Simulation summary

chalcopyrite CuBSe2 (I-42d) | r2SCAN meta-GGA | conventional cell volume (Z = 4): 270.3 Å³
Y2Sn (P4/nmm) | HSE06 hybrid DFT | cell volume V: 175.1 Å³ | number of formula units Z: 2
ZnAlPTe (R3m) | DFT (PBEsol) | unit cell volume (hexagonal axes): 285.5 Å³ | number of atoms in the cell: 12
GaAlO3 (R32) | DFT (PBEsol) | unit-cell volume (hexagonal axes): 278.4 Å³ | number of atoms in the cell: 30
Sn3Ge3Pb4 (R3m) | r2SCAN meta-GGA | conventional cell volume (hexagonal axes): 1016 Å³ | number of atoms in the cell: 30
NaSnP (P6_3mc) | DFT-LDA | unit-cell volume (Z = 2): 144.7 Å³
NaCa2AsO (P4/mmm) | PET-OMAD-S+D3(BJ) (machine-learned potential) | cell volume (Z = 1): 91.10 Å³
Sc6NiGa5 (Cmmm) | r2SCAN meta-GGA | unit cell volume (24 atoms): 436.2 Å³ | volume per atom: 18.18 Å³
InAl6N5As2 (Imm2) | PET-MAD-S 1.6 (machine-learned potential) | unit-cell volume: 387.4 Å³ | number of atoms in the cell: 28
Ca2Ag4Al5 (Fmmm) | r2SCAN meta-GGA | unit cell volume (Z = 4): 891.4 Å³
MgLuNO (Pmma) | r2SCAN meta-GGA | volume of the conventional unit cell (Z = 2): 108.6 Å³ | volume per atom: 13.57 Å³
SrFeCoSi2 (I-4m2) | r2SCAN meta-GGA | conventional cell volume (Z = 2): 170.0 Å³
GaAlP2 (R3m) | PBEsol+D3(BJ) | volume of the unit cell (hexagonal axes): 241.1 Å³ | number of formula units Z: 3
CeCuGe (P6_3/mmc) | r2SCAN meta-GGA | cell volume (6 atoms): 127.0 Å³ | volume per atom: 21.17 Å³
LuYNi2Sn (Pmmn) | r2SCAN meta-GGA | unit cell volume (10 atoms): 192.5 Å³
antimony trisulfide (Fddd) | DFT (PBEsol) | volume of the unit cell (80 atoms): 2072 Å³ | volume per atom: 25.91 Å³
Zr5TaIr2 (P-4m2) | r2SCAN meta-GGA | volume of the unit cell: 153.7 Å³ | number of formula units Z: 1
Li2MgZnN2 (R3m) | r2SCAN meta-GGA | volume of the unit cell (hexagonal axes): 177.7 Å³ | number of atoms in the cell: 18 | volume per atom: 9.871 Å³
MoAl (Fd-3m) | SevenNet-l3i5 (machine-learned potential) | conventional cell volume (Z = 8): 245.0 Å³
CuAgWS4 (I222) | r2SCAN+rVV10 | unit cell volume: 314.5 Å³ | number of formula units Z: 2
NiIn2SnO6 (R3) | DFT (PBEsol) | volume of the conventional unit cell (hexagonal axes, 30 atoms): 354.3 Å³
NaIrB (P4/nmm) | r2SCAN meta-GGA | unit-cell volume: 92.10 Å³ | number of formula units Z: 2
CoIrSb5As (C2/m) | r2SCAN meta-GGA | volume of the conventional unit cell (32 atoms): 744.6 Å³
ZrSOI2 (P-1) | r2SCAN+D3(BJ) | cell volume (Z = 2): 283.9 Å³ | volume per atom: 28.39 Å³